Simulation summary

According to r²SCAN, CaScIrO6 (space group P-31c) (remark: without LO-TO splitting) has a highest zone-center phonon of 735 cm-1. According to r²SCAN, Zr₅Ti₃Tc (space group No. 146) has a bulk modulus of 100 GPa. At the r²SCAN level, BaRu₂O₆ (space group No. 162) (temperature: 300 K) shows a median free path (heat carriers) of 16 nm, a median speed (heat carriers) of 2.5 km/s and a median lifetime (heat carriers) of 8.0 ps. At the r2SCAN with spin–orbit coupling level, GdYV2O8 (space group I-4m2) shows a spin magnetisation of 0.50 T. According to DSH, MgSbTe₂Cl (space group No. 12) has a calculated band gap of 1.96 eV. At the PBEsol level, Ti₂CuPdAl₂ (space group No. 12) (with the lattice vectors of Zr₂CuPdAl₂) shows a calculated band gap of 0.00 eV. At the r2SCANh level, Be₈Cd₈Ge₁₆BiP₃₁ (space group No. 1) shows a volume of 20.1 Å³/atom. According to r2SCAN+rVV10, Ba2PdBi6 (space group P-3m1) has a unscreened plasma energy of free electrons of 3.75 eV, a least unscreened plasma energy over polarisations of 3.03 eV, a lowest plasmon of 10.57 eV, a plasmonic quality −ε1/ε2 at 633 nm of 0.51, a sunlight absorbed by an opaque piece of 34 % and a daylight through a 10 nm film of 26 %. At the r2SCAN+rVV10 level, Ag₃TcCl₈ (space group No. 21) shows a states at the Fermi level of 0.48 per eV per atom. According to r2SCAN shifted to the HSE06 gap, Er2Be2GeO7 (space group P-421m) has a refractive index at 589 nm (across c) of 1.86 and a refractive index at 589 nm (along c) of 1.83. According to HSE06, In₂(N₂H₆)F₈·2H₂O (space group No. 2) has a calculated band gap of 7.20 eV. At the r²SCAN level, Ge3C4 (space group C2/m) shows a formation energy of 0.56 eV/atom. According to r2SCAN+rVV10, Cs₂MnSiS₄ (space group No. 70) has a Curie Weiss temperature of -44 K. According to r2SCAN+U, 9R-cesium nickel fluoride (temperature: 300 K) has a lattice thermal conductivity within one 100 nm grain (a) of 1.5 W/(m K), a lattice thermal conductivity within one 100 nm grain (b) of 1.5 W/(m K) and a lattice thermal conductivity within one 100 nm grain (c) of 2.0 W/(m K). According to r²SCAN, Co₃Pt₁₃ (space group No. 38) has an electrons per atom (filled shells, Co 3d) of 7.5, a band centre from the Fermi level (filled shells, Co 3d) of -3.04 eV, an electrons per atom (filled shells, Pt 5d) of 9.0 and a band centre from the Fermi level (filled shells, Pt 5d) of -3.50 eV. According to r²SCAN, Cu₅Au₆Zn (space group No. 10) has a reflectance (450 nm) of 49 %, a reflectance (550 nm) of 65 %, a reflectance (633 nm) of 79 % and a reflectance (650 nm) of 82 %. At the r²SCAN level, Fe₂NiCu (space group No. 99) shows a plasma frequency of 6.26 eV, a rms Fermi velocity of 5.06 ×10⁵ m/s, a resistivity times mean free path of 8.30 ×10⁻¹⁶ Ω m², a lowest plasma frequency of 5.99 eV, a highest plasma frequency of 6.39 eV and a resistivity times mean free path along best axis of 7.37 ×10⁻¹⁶ Ω m². At the r2SCAN+rVV10 level, TlBeGaBr4 (space group P21/m) shows an electrons per atom (filled shells, Br 4p) of 5.3 and a band centre from the valence band top (filled shells, Br 4p) of -2.24 eV. At the r²SCAN level, O_P (site 1 of 2) in In₃NPAs (space group No. 8) (on 1 of 6 sublattice sites) shows a lattice constant a of 13.12 Å, a lattice constant b of 3.973 Å, a lattice constant c of 11.17 Å, a mean distance from the doped site to its 4 nearest neighbours of 2.273 Å and a change in volume per atom of -2.195 %. At the r2SCAN+rVV10 level, Cs₄TlBr₅ (space group No. 79) shows an energy above hull of 48 meV/atom, a cohesive energy of 3.08 eV/atom, a density of 4.21 g/cm³ and a formation energy with spin-orbit coupling of -1.772 eV/atom. According to r²SCAN, LiHoO₂ (space group No. 14) (temperature: 300 K) has a lattice thermal conductivity of 6.6 W/(m K), an isotopically pure lattice thermal conductivity of 6.7 W/(m K), a lattice thermal conductivity in 100 nm grains of 4.3 W/(m K), a lattice thermal diffusivity of 2.6 mm²/s, an isochoric heat capacity of 2.58 MJ/(m³ K) and a heat capacity weighted anharmonic linewidth percent of frequency of 2.4. According to PBEsol, GaAlPAs (space group No. 156) (-1.5% (0001) biaxial strain) has an electron effective mass of 0.25 m_e. According to HSE06, Li₂MnCl₅ (space group No. 8) has a sizes of the largest moments within atomic spheres (Mn) of 3.71 μB. At the LDA level, Cu2Al (space group P-3m1) shows a density of states within about 0.2 eV of the Fermi level of 0.221 states/eV per atom.